Simulation summary

At the self-consistent phonons (a learned potential corrected by r2SCAN, on DFT's structure as the potential relaxed it when warm) level, Sc2Si4O11 (P-1) (temperature: 300) shows a vibrational free energy at room temperature from SCPH with an r2SCAN-corrected potential of 75.8 meV per atom, a SCPH vibrational entropy S_vib at room temperature (r2SCAN-corrected potential) of 238 J/(mol K), a temperature above which the structure is dynamically stable by SCPH with a machine-learning potential corrected to r2SCAN of 0.0 K and a σ^A (300 K, SCPH, r2SCAN-corrected MLIP, no zero-point motion) of 0.18.
According to self-consistent phonons (a learned potential corrected by r2SCAN, on DFT's structure as the potential relaxed it when warm), ThNCl (P4/nmm) (temperature: 300) has a vibrational free energy at room temperature from SCPH with an r2SCAN-corrected potential of 2.8 meV per atom, a SCPH vibrational entropy S_vib at room temperature (r2SCAN-corrected potential) of 84.6 J/(mol K), a temperature above which the structure is dynamically stable by SCPH with a machine-learning potential corrected to r2SCAN of 0.0 K and a σ^A (300 K, SCPH, r2SCAN-corrected MLIP, no zero-point motion) of 0.17.
At the self-consistent phonons (a learned potential corrected by r2SCAN+rVV10, on DFT's structure as the potential relaxed it when warm) level, Ir1 K1 Se2 (R-3m) (temperature: 300) shows a vibrational free energy at room temperature from SCPH with an r2SCAN-corrected potential of -24.6 meV per atom, a SCPH vibrational entropy S_vib at room temperature (r2SCAN-corrected potential) of 136.0 J/(mol K), a temperature above which the structure is dynamically stable by SCPH with a machine-learning potential corrected to r2SCAN of 0.0 K and a σ^A (300 K, SCPH, r2SCAN-corrected MLIP, no zero-point motion) of 0.19.
According to self-consistent phonons (a learned potential corrected by r2SCAN+rVV10, on DFT's structure as the potential relaxed it when warm), As2 Ge3 Ir4 Se3 (P1) (temperature: 300) has a vibrational free energy at room temperature from SCPH with an r2SCAN-corrected potential of -8.0 meV per atom, a SCPH vibrational entropy S_vib at room temperature (r2SCAN-corrected potential) of 353 J/(mol K), a temperature above which the structure is dynamically stable by SCPH with a machine-learning potential corrected to r2SCAN of 0.0 K and a σ^A (300 K, SCPH, r2SCAN-corrected MLIP, no zero-point motion) of 0.14.
According to self-consistent phonons (a learned potential corrected by r2SCAN, on DFT's structure as the potential relaxed it when warm), ZnAl2GeN4 (I-42m) (temperature: 300) has a vibrational free energy at room temperature from SCPH with an r2SCAN-corrected potential of 71.4 meV per atom, a SCPH vibrational entropy S_vib at room temperature (r2SCAN-corrected potential) of 105.6 J/(mol K), a temperature above which the structure is dynamically stable by SCPH with a machine-learning potential corrected to r2SCAN of 0.0 K and a σ^A (300 K, SCPH, r2SCAN-corrected MLIP, no zero-point motion) of 0.14.
According to self-consistent phonons (a learned potential corrected by r2SCAN, on DFT's structure as the potential relaxed it when warm), BiAl(BO3)2 (R-3) (temperature: 300) has a vibrational free energy at room temperature from SCPH with an r2SCAN-corrected potential of 79.0 meV per atom, a SCPH vibrational entropy S_vib at room temperature (r2SCAN-corrected potential) of 149 J/(mol K), a temperature above which the structure is dynamically stable by SCPH with a machine-learning potential corrected to r2SCAN of 0.0 K and a σ^A (300 K, SCPH, r2SCAN-corrected MLIP, no zero-point motion) of 0.18.
At the self-consistent phonons (a learned potential corrected by r2SCAN, on DFT's structure as the potential relaxed it when warm) level, Ca1 O4 Sr3 (Pm-3m) (temperature: 300) shows a vibrational free energy at room temperature from SCPH with an r2SCAN-corrected potential of 5.0 meV per atom, a SCPH vibrational entropy S_vib at room temperature (r2SCAN-corrected potential) of 208.0 J/(mol K), a temperature above which the structure is dynamically stable by SCPH with a machine-learning potential corrected to r2SCAN of 0.0 K and a σ^A (300 K, SCPH, r2SCAN-corrected MLIP, no zero-point motion) of 0.25.
At the self-consistent phonons (a learned potential corrected by r2SCAN, on DFT's structure as the potential relaxed it when warm) level, La2 Ni2 O12 Pb1 Ru2 Sr1 (R3) (temperature: 300) shows a vibrational free energy at room temperature from SCPH with an r2SCAN-corrected potential of 22.1 meV per atom, a SCPH vibrational entropy S_vib at room temperature (r2SCAN-corrected potential) of 464 J/(mol K), a temperature above which the structure is dynamically stable by SCPH with a machine-learning potential corrected to r2SCAN of 0.0 K and a σ^A (300 K, SCPH, r2SCAN-corrected MLIP, no zero-point motion) of 0.22.
At the self-consistent phonons (a learned potential corrected by r2SCAN+rVV10, on DFT's structure as the potential relaxed it when warm) level, HgSnF6 (R-3) (temperature: 300) shows a vibrational free energy at room temperature from SCPH with an r2SCAN-corrected potential of -0.5 meV per atom, a SCPH vibrational entropy S_vib at room temperature (r2SCAN-corrected potential) of 231.2 J/(mol K), a temperature above which the structure is dynamically stable by SCPH with a machine-learning potential corrected to r2SCAN of 0.0 K and a σ^A (300 K, SCPH, r2SCAN-corrected MLIP, no zero-point motion) of 0.30.